formula; space group; method; result
PdZnO2; R-3m; DFT-PBEsol; cell volume (hexagonal axes, 12 atoms) 136.9 Å³
TiV3Ge2Si6; No. 21; DFT (r2SCAN); "cell volume (24 atoms) 321.1 Å³; volume per atom 13.38 Å³"
lithium chromate(V); No. 19; r2SCAN+U; "cell volume (32 atoms) 340.2 Å³; volume per atom 10.63 Å³"
Co2NiCu3As3; No. 38; r2SCAN+rVV10; "cell volume (Z = 2) 228.2 Å³; volume per atom 12.68 Å³"
Zn3SnSe2Te2; No. 123; PET-OMAD-S (machine-learned potential); "cell volume 182.2 Å³; number of formula units Z 1"
K2PdVSe4; No. 70; r2SCAN+rVV10; "cell volume 1711 Å³; number of atoms in the cell 64; volume per atom 26.74 Å³"
Nb3B4; No. 71; DFT-PBEsol; "cell volume (14 atoms) 144.0 Å³; volume per atom 10.28 Å³"
Li2PbGeS4; No. 121; r2SCANh; "cell volume 333.1 Å³; number of formula units Z 2"
Zn2Pb3SnS6; No. 156; DFT-PBEsol; cell volume (Z = 1) 263.0 Å³
dolomite-type MgCdC2O6; -; DFT-PBEsol; "cell volume (hexagonal axes) 308.2 Å³; number of formula units Z 3"
Mg3CrN4; No. 12; hybrid DFT (HSE06); cell volume (Z = 4) 368.1 Å³
CaAg3Ge; No. 129; r2SCAN+rVV10; "cell volume 205.4 Å³; number of atoms in the cell 10"
Lu2C3N6; No. 167; DFT (LDA); "cell volume (hexagonal axes) 965.3 Å³; number of atoms in the cell 66; volume per atom 14.63 Å³"
Hg4Cu4As3P; No. 107; PET-OMAD-S (machine-learned potential); "cell volume 423.8 Å³; number of formula units Z 2"
dinitrogen oxide; No. 62; r2SCAN+D3(BJ); cell volume (12 atoms) 172.7 Å³
ZnCd2HgS4; No. 111; PET-OMat-S (machine-learned potential); "cell volume 197.8 Å³; number of formula units Z 1; volume per atom 24.72 Å³"